[PET-OMAD-S (machine-learned potential)] tetragonal PbKSb (space group P4/nmm): unit cell volume = 230.0 Å³, number of formula units Z = 2, volume per atom = 38.33 Å³
[r²SCAN] Sc2O3 (space group Pna21): unit cell volume (Z = 8) = 492.8 Å³
[optB88-vdW] tetragonal Pd6ZrSb (space group P4/mmm): unit cell volume (Z = 1) = 132.1 Å³
[optPBE-vdW] orthorhombic Li9Si2Ge (space group Immm): unit cell volume (Z = 2) = 354.6 Å³
[PET-OMat-S (machine-learned potential)] tetragonal Ni9PtFeMn (space group P4mm): unit cell volume (12 atoms) = 137.7 Å³, volume per atom = 11.48 Å³
[GGA-PBE] rhombohedral AlInO3 (space group R-3c): unit cell volume (hexagonal axes, Z = 6) = 309.4 Å³, volume per atom = 10.31 Å³
[HSE] tetragonal InCa4 (space group I4/m): unit cell volume = 377.1 Å³, number of atoms in the cell = 10
[GGA-PBEsol] Fe11Si (space group Cmmm): unit cell volume = 260.4 Å³, number of atoms in the cell = 24
[GGA-PBEsol] orthorhombic Co4NbTi2Ge4 (space group Immm): unit cell volume = 293.7 Å³, number of formula units Z = 2
[BEEF-vdW] trigonal RhMgRbCl6 (space group P312): unit cell volume (Z = 1) = 262.9 Å³
[r²SCAN] SrCaNCl (space group P63mc): unit cell volume = 167.6 Å³, number of atoms in the cell = 8
[PET-MAD (a learned potential that was trained on r2SCAN), at its own relaxed structure and not DFT's] alpha-SnO (space group P4/nmm): unit cell volume = 74.60 Å³, number of atoms in the cell = 4
[GGA-PBE] tetragonal hafnium germanate (HfGeO4) (space group P-4m2): unit cell volume (Z = 1) = 65.10 Å³
[EAM (force field)] tetragonal AlCu2Ni (space group I4/mmm) (remark: doubtful: it relaxed to a cell whose proportions differ from the given one's by over 8%): unit cell volume (8 atoms) = 103.3 Å³
[PET-OMat-S (machine-learned potential)] orthorhombic LiHgTe (space group Pnma): unit cell volume (Z = 4) = 300.1 Å³, volume per atom = 25.01 Å³
[r2SCAN+rVV10] triclinic Sr(ClO4)2·4H2O (space group P-1): unit cell volume = 479.8 Å³, number of atoms in the cell = 46
[r²SCAN] tetragonal GaFe3N4 (space group I-42m): unit cell volume (16 atoms) = 179.4 Å³
[PET-OMat-S (machine-learned potential)] tetragonal CoHfGe2 (space group P4/nmm): unit cell volume (Z = 2) = 127.2 Å³
[PET-OMAD-S (machine-learned potential)] B19 RhMo: unit cell volume = 56.98 Å³, number of formula units Z = 2
[r²SCAN] tetragonal Be3Co2Si (space group I4/mmm): unit cell volume (24 atoms) = 215.8 Å³
[r²SCAN] tetragonal Ni2LuSi2 (space group I4/mmm): unit cell volume = 142.9 Å³, number of formula units Z = 2
[r²SCAN] trigonal Mn7Ti5 (space group P-3m1): unit cell volume (12 atoms) = 172.1 Å³
[GGA-PBE] gallium nitride (GaN): unit cell volume = 47.06 Å³, number of formula units Z = 2
[r²SCAN] orthorhombic sodium zinc fluoride (NaZnF3) (space group Pnma): unit cell volume = 230.8 Å³, number of atoms in the cell = 20, volume per atom = 11.54 Å³